diindium pentatelluride (I4/m, #87)
functional: PET-OMAD-S (machine-learned potential)
unit cell volume: 464.1 Å³
number of atoms in the cell: 14

La3LuO4Cl4 (P4mm)
functional: DFT-HSE06
volume of the conventional unit cell: 226.1 Å³
number of formula units Z: 1

NaMgAlO3 (C2/c, #15)
functional: DFT-PBEsol
unit cell volume: 272.3 Å³
number of atoms in the cell: 24

CmAt3 (R-3, #148)
functional: r2SCAN+rVV10
conventional cell volume (hexagonal axes): 1118 Å³
number of atoms in the cell: 24

Ir5Pd (P-3m1)
functional: DFT-PBEsol
unit cell volume: 84.80 Å³
number of formula units Z: 1
volume per atom: 14.13 Å³

Pb2Bi2O5 (P21/c, #14)
functional: MACE-MPA-0 (machine-learned potential)
volume of the conventional unit cell (Z = 2): 362.8 Å³

silver chromite (C2/m, #12)
functional: SevenNet-l3i5 (machine-learned potential)
remark: doubtful
cell volume: 101.2 Å³
number of atoms in the cell: 8

Ag2ZnSnS3 (P4/nmm)
functional: r2SCAN+rVV10
unit cell volume (14 atoms): 298.5 Å³

Ba8Bi15SbO48 (P312, #149)
functional: DFT-r2SCAN
conventional cell volume (72 atoms): 1254 Å³
volume per atom: 17.41 Å³

NiGe6 (P-3m1, #164)
functional: DFT-r2SCAN
unit cell volume (70 atoms): 1379 Å³

La3PSe2 (C2/m)
functional: DFT-PBEsol
conventional cell volume (24 atoms): 650.4 Å³
volume per atom: 27.10 Å³

NiMo2S4 (P-3m1, #164)
functional: r2SCAN+rVV10
unit cell volume (Z = 1): 110.0 Å³